Computed values

Crystal; Symmetry; Case; Theory; Remark; Result; measured
SnOF2; Pca21; -; r²SCAN+rVV10; -; "energy above hull (E_hull) 90 meV atom⁻¹; cohesive energy of the solid 4.34 eV atom⁻¹; mass density 5.73 g/cm3; formation enthalpy with spin-orbit coupling -2.307 eV atom⁻¹"; SnOF2 (cubic): density 4.77 g/cm³
MgZrRh; P4/nmm; substitutional Pb on the Mg site, 1 of 18 replaced; DFT-LDA; doubtful: it includes the strain energy of another functional's geometry; energy of substitution 0.36 eV; -
NbNi4As2; P42/mnm; -; r2SCAN meta-GGA; -; "arsenic 4p occupation number per atom 3.8; occupied As 4p band center relative to the Fermi level -5.48 eV"; -
AgAuS; P21/m; hole carriers; r²SCAN + SOC; The undoped crystal's own electrons and holes change the coefficient by 10 μV/K or more up to 10¹⁸ per cm³ at 600 K and up to 10¹⁹ at 900 K, and the second set's often at heavier doping and lower temperature too. Those values, of which some even have their sign reversed, hang on the gap, and on giving electrons and holes the same relaxation time. r2SCAN usually makes a gap too narrow. HSE06 gives these bands a gap of 0.75 eV; "largest ratio of power factor to scattering time at 300 K 6.7 ×10¹⁰ W/(m K² s); largest ratio of power factor to scattering time at 600 K 19 ×10¹⁰ W/(m K² s); largest ratio of power factor to scattering time at 900 K 36 ×10¹⁰ W/(m K² s)"; -
Zr5CoSn3; P63/mcm; -; r2SCAN meta-GGA; -; "μ0M 0.052 T; spin polarization at EF -6 %"; -
SrY2Ge2; P4/mbm; -; r2SCAN meta-GGA; -; "450 nm reflectance 50 %; 550 nm reflectance 44 %; 633 nm reflectance 45 %; 650 nm reflectance 45 %"; -
Ga2S2Te; I41md; +0.75% biaxial strain in the (110) plane; MS0; -; volume per atom 26.5 Å3/atom; -
Cs3K3TeS2Se3; R3; -; r2SCAN meta-GGA; -; "directionally averaged hole effective mass (harmonic mean) 3.124 m_e; VRH shear modulus G 7.06 GPa; Hill Young's modulus EH 18.28 GPa; energy relative to the composition-weighted average of CsKTeSe and CsKSSe in their P3m1 forms 5.614 meV atom⁻¹; polycrystalline Poisson's ratio ν (Hill average) 0.295; longitudinal acoustic velocity (polycrystalline average) 2.745 km/s"; -
KPd2Bi2; C2/m; -; r²SCAN+rVV10; -; "orbital-resolved DOS at EF for Pd 4d (eV⁻¹ per Pd atom) 0.32; orbital-resolved DOS at EF for Bi 6s (eV⁻¹ per Bi atom) 0.038; orbital-resolved DOS at EF for Bi 6p (eV⁻¹ per Bi atom) 0.74"; -
Y12Pd5In; Immm; -; r2SCAN meta-GGA; -; "L* (CIELAB colour) 79; redness (a*) -1; b* (CIELAB color) 5; C* value in CIELAB color space 5"; -
layered hexagonal MgMoN2; -; -; r2SCAN meta-GGA; -; "root-mean-square displacement of magnesium along the c axis at 298 K 0.060 Å; rms thermal displacement of Mg atoms normal to the c axis at 298 K 0.060 Å; root-mean-square displacement of molybdenum along the c axis at 298 K 0.040 Å; rms thermal displacement of Mo atoms normal to the c axis at 298 K 0.038 Å; root-mean-square displacement of nitrogen along the c axis at 298 K 0.053 Å; rms thermal displacement of N atoms normal to the c axis at 298 K 0.056 Å"; -
TiAl3 (titanium trialuminide); I4/mmm; neutral vacant Ti site, Wyckoff 4e, x = 0, y = 0, z = 0.06, titanium-rich growth conditions; r2SCAN meta-GGA; -; "ΔEf without atomic relaxation 2.50 eV; change in total magnetization 0.0 μ_B"; -
Ag3OsBr8; C222; -; r²SCAN+rVV10; -; computed Eg^SOC 0.00 eV; -
YbMgNi4; F-43m; -; r2SCAN meta-GGA; -; "energy above hull (E_hull) 0.0 meV atom⁻¹; cohesive energy of the solid 3.99 eV atom⁻¹; mass density 8.71 g/cm3; formation enthalpy with spin-orbit coupling -0.287 eV atom⁻¹"; -
Zr4NbRu5; P4/mmm; -; r2SCAN meta-GGA; -; average imaginary part of the interband relative permittivity (800–2500 nm) 36; -
CsAc(SeO3)2; C2/c; -; r2SCAN meta-GGA; -; "energy above hull (E_hull) 7 meV atom⁻¹; cohesive energy of the solid 4.56 eV atom⁻¹; mass density 5.18 g/cm3; formation enthalpy with spin-orbit coupling -1.923 eV atom⁻¹"; -
K2SCl6; Fm-3m; neutral vacant Cl site, 36 atoms/cell; MS-PBEl; -; "total magnetization of the cell 0.998 μ_B; highest spin magnetic moment among all atomic sites 0.344 μ_B"; -
Zr3Rh2Ga4; P-6; -; r2SCAN meta-GGA; -; "real part ε1 of the complex permittivity for 633 nm light 2.7; ε2 at 633 nm 28"; -
BaPtAl; Pnma; -; r2SCAN meta-GGA; -; N(EF) with SOC 0.61 per eV per atom; -
InZr2(PO4)3; R-3c; -; HSE06 hybrid DFT; -; "high-frequency dielectric constant ε∞ 3.05; RI 1.75; birefringence δ 0.053; reflectance R (hν < Eg) 0.074; electronic polarizability volume 26.0 Å³ per formula unit"; -
Mn3Fe2RhAs3; Amm2; -; r2SCAN meta-GGA; -; "arsenic 4s occupation number per atom 1.6; occupied As 4s band center relative to the Fermi level -12.76 eV; arsenic 4p occupation number per atom 3.9; occupied As 4p band center relative to the Fermi level -5.15 eV"; -
NbIrSn; F-43m; at T = 600 K; r2SCAN meta-GGA; -; "phonon thermal conductivity 9.6 W/m·K; κL (isotopically pure) 9.7 W/m·K; phonon thermal conductivity for a grain size of 100 nm 6.2 W/m·K; lattice thermal diffusivity 4.7 mm²/s; CV per unit volume 2.05 MJ/(m³ K); specific-heat-weighted anharmonic phonon linewidth in percent of frequency 0.81"; -
HfV2O7 (hafnium pyrovanadate); Pa-3; vanadium antisite on the Hf site; r²SCAN with HSE06 band edges; -; "zero-phonon line energy E_ZPL for capture of a hole by the defect with charge 0 2.42 eV; relaxation energy for hole capture in charge state 0 0.56 eV; average phonon energy ⟨ħω⟩ for hole trapping at a defect of charge 0 116 meV; Huang–Rhys factor (lower bound) for hole capture in the 0 charge state 4.8; Eem (radiative h⁺ capture, initial charge 0) 1.85 eV"; -
ilmenite-type MgSnO3; R-3; -; r²SCAN+rVV10; -; "elastic shear modulus 86 GPa; tensile modulus 220 GPa"; -